With r²SCAN with hybrid band edges, we obtain for the a-Si₀.₅Y₀.₅O₁.₀₇N₀.₄₆–GaN interface (remark: a learned potential made the glass) a ΔEv (barrier for holes) of 0.078 eV. Calculations on TiCuGa (P-6m2, hexagonal) with DFT-r2SCAN yield an imaginary part of the interband dielectric function at 0.5 eV of 19, an imaginary part of the interband dielectric function at 0.75 eV of 41, an imaginary part of the interband dielectric function at 1 eV of 37, an imaginary part of the interband dielectric function at 1.25 eV of 23, an imaginary part of the interband dielectric function at 1.5 eV of 25 and an imaginary part of the interband dielectric function at 2 eV of 17. Calculations on HfTaZrSi₆ (P2, monoclinic) with r²SCAN+D3(BJ) yield a cell volume per atom of 15 Å3/atom. Calculations on F_{Se} in Zn₄TeSe₃ (R3m, rhombohedral) (site 3a at 0 0 0.56) with r²SCAN+rVV10 with HSE06 band edges yield a (1+/1-) defect level above the top of the valence band of 1.01 eV and a (1+/1-) defect level below the bottom of the conduction band of 0.51 eV. Calculations on MgRu₂O₆ (P4₂/mnm, tetragonal) with DFT-r2SCAN yield a Néel temperature TN of 576 K, a mean-field estimate of the ordering temperature of 921 K, a Weiss constant θ of -1020 K, a bandwidth of the spin-wave dispersion of 219 meV, a maximum spin-wave velocity of 87 km/s and a min. magnon speed of 53 km/s. Calculations on KHgUBr₆ (P-31c, trigonal) with r²SCAN+U yield a n(K 3p) per atom summed over filled states of 6.0, a VBM-referenced center of mass of the occupied K 3p partial DOS of -13.36 eV, a n(Hg 5d) per atom summed over filled states of 10, a VBM-referenced center of mass of the occupied Hg 5d partial DOS of -4.32 eV, a n(U 6d) per atom summed over filled states of 2.5 and a n(U 5f) per atom summed over filled states of 2.7. Calculations on conduction electrons in half-Heusler LiAlSi with r²SCAN + SOC (remark: The undoped crystal's own electrons and holes change the coefficient by 10 μV/K or more up to 10¹⁹ per cm³ at 600 K and up to 10²⁰ at 900 K, and the second set's often at heavier doping and lower temperature too. Those values, of which some even have their sign reversed, hang on the gap, and on giving electrons and holes the same relaxation time. r2SCAN usually makes a gap too narrow. HSE06 gives these bands a gap of 0.47 eV) yield a thermopower S with 1e+18 carriers/cm³ at 600 K of -27 μV K⁻¹, a thermopower S with 1e+19 carriers/cm³ at 600 K of -267 μV K⁻¹, a thermopower S with 1e+20 carriers/cm³ at 600 K of -151 μV K⁻¹ and a thermopower S with 1e+21 carriers/cm³ at 600 K of -54 μV K⁻¹. Calculations on PrCrGe₃ (P6₃/mmc, hexagonal) with DFT-r2SCAN yield a G of 52.7 GPa, an elastic modulus of 130 GPa, a lateral contraction ratio ν of 0.23, a mass density of 7.00 g/cm3, a bulk modulus B of 79.4 GPa and a universal anisotropy index A^U of 0.22. Calculations on MgZrAu₂Zn₂ (P-3m1, trigonal) with DFT-r2SCAN yield a N(EF) with SOC of 0.48 per eV per atom. With CHGNet 0.3.0 (machine-learned potential), we obtain for Ba₃ScCo₂O₉ (P-3m1, trigonal) a cell volume per atom of 13 Å3/atom. With r²SCAN + SOC, we obtain for Rb2KIrF6 (C2/m) a r2SCAN-calculated gap including spin-orbit effects of 2.81 eV. Calculations on Seᵢ in Rb₂AgAs₃Se₆ (P2₁/c, monoclinic) with DFT-HSE06 (remark: further charges may be stable) yield a (0/2-) defect level above the top of the valence band of 1.47 eV and a (0/2-) defect level below the bottom of the conduction band of 0.67 eV. With DFT-r2SCAN, we obtain for Sr2Zr2Sb2OF2 (I4/mmm) a Zr quadrupolar coupling constant CQ (absolute value) of 55.3 MHz, a highest nuclear quadrupole resonance frequency of zirconium of 16.2 MHz, a Vzz at the Sb nucleus of -5.48 ×10²¹ V/m², a ηQ(Sb) of 0.24, a Sb quadrupolar coupling constant CQ (absolute value) of 72.0 MHz and a highest nuclear quadrupole resonance frequency of antimony of 21.3 MHz. With DFT-r2SCAN, we obtain for Hg2SnGeP4 (I-4) a lowest Γ-point phonon frequency excluding acoustic modes (imaginary reported as negative) of 37.77 1/cm. Calculations on the SrMg₂Rh (001) surface (Cmcm, orthorhombic) (8.0 Å film) with r²SCAN+SOC yield a specific surface energy of 0.8 J m-2. With r²SCAN+U, we obtain for NaMn₆(P₃O₁₀)(P₂O₇)₂ (P2₁/m, monoclinic) an incompressibility of 94 GPa.